Crystal  Symmetry  Case  Method  Remark  net magnetic moment μ [μB per atom]
ZnGa2GeN4  Pmn21  -  DFT (r2SCAN)  -  0.0
Ti3RePt  I4mm, No. 107  -  DFT (PBEsol)  -  0.0
CoPtNi6  P-6m2, No. 187  -  hybrid DFT (HSE06)  doubtful: the cell isn't fully relaxed  1.0
ZrCoCuAl  F-43m, No. 216  -  DFT (r2SCAN)  -  0.0
PtTiF7  I4/mmm, No. 139  -  r2SCAN+rVV10  -  0.0
Y4GaTe3  P2/c  -  DFT (r2SCAN)  -  0.0
BaMn2PAs  I4mm, No. 107  -  DFT (LDA)  -  0.5
ZrNi4Ir  F-43m, No. 216  -  DFT (r2SCAN)  -  0.3
LiMn3Te4  Pm-3m, No. 221  -  DFT (r2SCAN)  -  1.8
BaTlPb2  P4/mmm, No. 123  -  DFT (r2SCAN)  -  0.0
MgMoCl6  R-3, No. 148  -  optB88-vdW  -  0.2
Co2PdNi2  -  (10-11)-oriented film, slab thickness of about 9 Å, indexed in the ordered cell, Pd atoms nearest the surface replaced with Cu  DFT (r2SCAN)  -  1.1
BaZnPtTe3  Pmc21  -  DFT (r2SCAN)  -  0.0
ZnGa2SiO6  Cmcm, No. 63  -  DFT (r2SCAN)  -  0.0
Ca5Bi6NiO12Cl6  Amm2, No. 38  -  r2SCAN+rVV10  -  0.0
Li2IrSb  F-43m, No. 216  -  r2SCAN+rVV10  -  0.0